DFT results

## rhombohedral Ca2 Cl6 Na1 Tl1 in R3
r2SCAN+rVV10 results
ab-plane effective electron mass: 1.3 m_0
electron effective mass along the c axis: 0.65 m_0

## trigonal In1 Ni2 Pd1 Sb1 in P3m1, at 10 GPa
MACE-MPA-0 (machine-learned potential) results
remark: without LO-TO splitting
ω_max(Γ): 281 cm⁻¹

## triclinic Br2 Cl6 Cs1 Pu1 in P1̄
r2SCAN+rVV10 results
dNN(Br–Br): 2.34 Å
minimum Pu–Cl interatomic distance: 2.48 Å
minimum Cs–Cl interatomic distance: 3.58 Å

## monoclinic Cl1 Mn3 Na2 O14 P4 Rb1 in C2/c
r2SCAN+U results
Vzz at the Rb nucleus: 3.86 ×10²¹ V/m²
ηQ(Rb): 0.65
unsigned quadrupole coupling constant (QCC) of Rb: 12.5 MHz
maximum rubidium nuclear quadrupole resonance (NQR) frequency: 6.66 MHz
Vzz at the Na nucleus: -0.93 ×10²¹ V/m²
ηQ(Na): 0.30

## amorphous Zr–Ta–Al–Si–O (15.7 at.% Zr, 9.5 at.% Ta, 5.9 at.% Al, 1.6 at.% Si and 67.3 at.% O)
r2SCAN+rVV10 results
remark: a learned potential made the glass; this method failed its lab check; its conductivities tend to be low
κAF(600 K): 1.02 W m⁻¹ K⁻¹

## orthorhombic Ga5 Ir6 Zr1 in Cmmm
r2SCAN results
occupation n_4p per Ga atom: 2.2
normalized first moment of the occupied Ga 4p projected density of states about EF: -4.94 eV

## orthorhombic Na₂FeO₄ (sodium ferrate) in Cmcm
PBEsol results
remark: doubtful
hole conductivity effective mass (directional harmonic mean): 2.241 m_0

## hexagonal Eu2 Pd1 Si3 in P6/mmm
r2SCAN results
absorption cross section per unit volume of a small sphere in water from 400 to 700 nm: 14 μm²/μm³
absorption cross section per unit volume of a small sphere in water from 700 to 1350 nm: 8.5 μm²/μm³

## LiCeO2 in P21/c
r2SCAN+U results
net spin moment: 0.2 μ_B/atom

## cubic Mo1 Ta1 Ti2 in F4̄3m
r2SCAN results
logarithmic volume derivative of the magnetic moment: 1.21

## rhombohedral Dy1 Rb1 S2 in R3̄m
r2SCAN+rVV10 results
mass-specific isochoric heat capacity at 298 K: 0.301 J/g·K

## rhombohedral Ca1 F6 Mo1 in R3̄
r2SCAN+U results
calcium phonon band centre: 226 cm⁻¹
molybdenum phonon band centre: 259 cm⁻¹
fluorine phonon band centre: 257 cm⁻¹

## monoclinic Cd1 Cl4 Li1 Rb1 in P2₁/m
r2SCAN+rVV10 shifted to the HSE06 gap results
optical absorption edge at 1 μm⁻¹ (direct transitions only): 5.06 eV
calculated absorption onset relative to the band gap: 0.06 eV
optical absorption edge at 10 μm⁻¹ (direct transitions only): 5.76 eV
589 nm absorption coefficient due to k-conserving transitions: 0.00 per μm
maximum theoretical PV efficiency for a 0.5-micrometer-thick absorber (direct absorption only): 0.0 %

## amorphous Ge24Sb15Se42Te19
r2SCAN with HSE06's shift results
remark: a learned potential made the glass; this method failed a lab check: Tauc gap, between like materials
calculated optical band gap Eg from the Tauc plot: 1.061 eV

## tetragonal In2 Pt9 W1 in P4/mmm
r2SCAN results
W 5d projected DOS at the Fermi level (states/eV per W atom): 1.18
Pt 5d projected DOS at the Fermi level (states/eV per Pt atom): 0.36
In 5s projected DOS at the Fermi level (states/eV per In atom): 0.016
In 5p projected DOS at the Fermi level (states/eV per In atom): 0.095

## orthorhombic Cu2 Hg1 Se4 Sn1 in Pmn2₁
r2SCAN with spin–orbit coupling results
remark: The undoped crystal's own electrons and holes change the coefficient by 10 μV/K or more up to 10¹⁹ per cm³ at 300 K, up to 10²⁰ at 600 K and up to 10²⁰ at 900 K, and the second set's often at heavier doping and lower temperature too. Those values, of which some even have their sign reversed, hang on the gap, and on giving electrons and holes the same relaxation time. r2SCAN can close a real gap
undoped electrical conductivity over relaxation time along the a axis at 300 K: 0.75 ×10¹⁸ per Ω m s
undoped electrical conductivity over relaxation time along the a axis at 600 K: 1.9 ×10¹⁸ per Ω m s
undoped electrical conductivity over relaxation time along the a axis at 900 K: 3.5 ×10¹⁸ per Ω m s
σbb/τ at zero doping and T = 300 K: 0.82 ×10¹⁸ per Ω m s
σbb/τ at zero doping and T = 600 K: 2.2 ×10¹⁸ per Ω m s
σbb/τ at zero doping and T = 900 K: 3.9 ×10¹⁸ per Ω m s

## monoclinic Bi1 Co1 Zr2 in P2₁/m
r2SCAN results
single-crystal elastic constant C46: 12.2 GPa

## rhombohedral Nb3 O24 P6 Ta1 in R3
r2SCAN shifted to the HSE06 gap results
calculated absorption onset relative to the band gap: 0.01 eV
optical absorption edge at 10 μm⁻¹ (direct transitions only): 0.79 eV
589 nm absorption coefficient due to k-conserving transitions: 0.16 per μm
maximum theoretical PV efficiency for a 0.5-micrometer-thick absorber (direct absorption only): 18.1 %

## MgP2O6 in C2/c, Sm on Mg's site, site 4e at 0 0.55 0.25, in the growth that favours it most
r2SCAN with HSE06 band edges results
remark: further charges may be stable
E_form at the VBM (q = +1): -2.43 eV

## tetragonal Mo1 Rh1 in P4/mmm
PBEsol results
lowest ω_opt(Γ) (< 0 if imaginary): 153.6 cm⁻¹

## cubic praseodymium aluminate
r2SCAN results
electron Fröhlich parameter αe: 1.88
conduction-band polaron binding energy: 128 meV
electron polaron mass: 0.59 m_0
αh: 3.04
polaronic binding energy of a hole: 210 meV
m_pol (holes): 2.9 m_0

## triclinic As15 Bi2 Nd15 O64 in P1
r2SCAN results
volume per atom: 13 Å³/atom

## cubic F1 I1 Na6 O8 S2 in Fm3̄m
r2SCAN results
r2SCAN band gap without spin-orbit coupling: 5.77 eV

## MgBe3S2Te2 in Amm2
PBEsol results
remark: doubtful
mean clamped-ion dielectric constant: 6.448
directionally averaged long-wavelength refractive index: 2.539